Nb₅Sb₄ (I4/m) by r²SCAN -> share of sunlight that a flat surface absorbs 47 %, transmittance of daylight through a film 200 nm thick 0.0 %
TiAl₇B₄ (P-3m1) by r²SCAN -> share of sunlight that a flat surface absorbs 16 %, plasmonic quality −ε1/ε2 at 532 nm 1.39, reflectance at 532 nm 82 %, transmittance of daylight through a film 10 nm thick 13 %
LiAu₂In (Fm-3m) by r²SCAN -> share of sunlight that a flat surface absorbs 19 %, plasmonic quality −ε1/ε2 at 633 nm 1.09, reflectance at 633 nm 74 %, transmittance of daylight through a film 10 nm thick 22 %, contrast of the reflectance between polarisations at 633 nm 0 points, ratio of the second-greatest to the greatest of the three principal plasma energies 1
NaSnF (P4/mmm) by r²SCAN+rVV10 -> share of sunlight that a flat surface absorbs 34 %, plasmonic quality −ε1/ε2 at 633 nm 3.65, reflectance at 633 nm 63 %, transmittance of daylight through a film 10 nm thick 57 %, contrast of the reflectance between polarisations at 633 nm 84 points
Sc₂PdPt (Amm2) by r²SCAN -> share of sunlight that a flat surface absorbs 44 %, plasmonic quality −ε1/ε2 at 633 nm 0.10, reflectance at 633 nm 53 %, transmittance of daylight through a film 10 nm thick 29 %, contrast of the reflectance between polarisations at 633 nm 20 points, ratio of the second-greatest to the greatest of the three principal plasma energies 0.95
Hg9Se (R-3m) by r²SCAN+rVV10 -> share of sunlight that a flat surface absorbs 31 %, plasmonic quality −ε1/ε2 at 633 nm 0.54, reflectance at 633 nm 65 %
Na₂Ag₂Sn (R-3m) by r²SCAN -> share of sunlight that a flat surface absorbs 38 %, plasmonic quality −ε1/ε2 at 633 nm 0.86, reflectance at 633 nm 65 %, transmittance of daylight through a film 10 nm thick 44 %, contrast of the reflectance between polarisations at 633 nm 29 points, ratio of the second-greatest to the greatest of the three principal plasma energies 1
Nb₂Sb₃S₄Cl (P-6m2) by r²SCAN -> share of sunlight that a flat surface absorbs 42 %, plasmonic quality −ε1/ε2 at 633 nm 0.14, reflectance at 633 nm 53 %, transmittance of daylight through a film 10 nm thick 32 %